DFT results

Formula & Symmetry & System & Method & Calculated band gap Eg [eV] \\
\hline
BaTh2C6 & C2/m & - & vdW-DF3-opt2 & 0.0 \\
tetragonal Cd3S2F2 & No. 137 & - & r2SCAN+rVV10 & 1.5 \\
cubic Hf2TcRh & No. 225 & - & r2SCAN meta-GGA & 0.0 \\
tetragonal ordered Sn0.25Si0.25Ge0.5 & No. 122 & (110) slab, film thickness: 8.2 Å, termination: H & HSE06@PBE & 1.7 \\